Calculated properties

Q: What does DFT (PBEsol) give for CdHg$_{2}$S$_{3}$ [Imm2]?
A: The wavenumber of the lowest-lying optical phonon at the Brillouin zone centre (negative if imaginary) is 26.79 cm-1.

Q: What does SevenNet-0 (machine-learned potential) give for LaZrCo$_{2}$Ge$_{2}$ [P$\bar{3}$m1]?
A: The wavenumber of the lowest-lying optical phonon at the Brillouin zone centre (negative if imaginary) is 68.45 cm-1.

Task: estimate the r2SCAN meta-GGA result for CsLaTe$_{2}$ [P6$_{3}$/mmc].
Answer: wavenumber of the lowest-lying optical phonon at the Brillouin zone centre (negative if imaginary) 19.54 cm-1

Task: estimate the SOGGA11 result for cubic inverse perovskite Ca$_{3}$GeO (under an applied pressure of 4 GPa) (remark: doubtful).
Answer: wavenumber of the lowest-lying optical phonon at the Brillouin zone centre (negative if imaginary) 116.2 cm-1

Q: What does SevenNet-l3i5 (machine-learned potential) give for MgCu$_{2}$Ga [P4/mmm] (remark: doubtful: it relaxed to a cell whose proportions differ from the given one's by over 8%)?
A: The wavenumber of the lowest-lying optical phonon at the Brillouin zone centre (negative if imaginary) is 110.0 cm-1.

Task: estimate the BEEF-vdW result for Ba$_{2}$SBr$_{2}$ [R$\bar{3}$m].
Answer: wavenumber of the lowest-lying optical phonon at the Brillouin zone centre (negative if imaginary) 42.85 cm-1

Q: What does r2SCAN meta-GGA give for Sr$_{4}$Sn$_{2}$TeSe$_{5}$ [C2/m] (at the lattice parameters of Ca$_{4}$Sn$_{2}$TeSe$_{5}$)?
A: The wavenumber of the lowest-lying optical phonon at the Brillouin zone centre (negative if imaginary) is 55.70 cm-1.

Q: What does SevenNet-0 (machine-learned potential) give for Sr$_{2}$EuAl [P4mm]?
A: The wavenumber of the lowest-lying optical phonon at the Brillouin zone centre (negative if imaginary) is 45.21 cm-1.

Q: What does MACE-MPA-0 (machine-learned potential) give for Pb$_{2}$GeSiO$_{8}$ [C2/m]?
A: The wavenumber of the lowest-lying optical phonon at the Brillouin zone centre (negative if imaginary) is 68.20 cm-1.

Q: What does BEEF-vdW give for ordered ScTe$_{0.5}$S$_{0.5}$ [P6$_{3}$/mmc]?
A: The wavenumber of the lowest-lying optical phonon at the Brillouin zone centre (negative if imaginary) is 79.49 cm-1.

Task: estimate the DFT-LDA result for Rb$_{2}$KTlCl$_{4}$ [P2/m] (at the lattice parameters of Rb$_{2}$KTlBr$_{4}$).
Answer: wavenumber of the lowest-lying optical phonon at the Brillouin zone centre (negative if imaginary) 25.89 cm-1, average high-frequency dielectric constant 2.765 and polarization-averaged long-wavelength refractive index 1.663

Task: estimate the EAM (force field) result for TaW4 [R-3m].
Answer: wavenumber of the lowest-lying optical phonon at the Brillouin zone centre (negative if imaginary) 138.1 cm-1